Computed values

When Ti2CsCl7 (P2/c) is calculated with r2SCAN+U+rVV10 and HSE06, the electronic part of the relative permittivity (ε_el) is 3.24, the vibrational part of the static dielectric constant is 3.13, the refractive index is 1.80, the optical birefringence is 0.074, the reflectivity below the band gap is 0.082 and the electronic polarizability volume is 26.4 Å³ per formula unit. When In2La4O (I4/mmm) is calculated with r2SCAN, the number of electrons in occupied 5p states per In atom is 2.4, the occupied In 5p band center relative to the Fermi level is -1.06 eV, the number of electrons in occupied 2p states per O atom is 4.7 and the occupied O 2p band center relative to the Fermi level is -5.17 eV.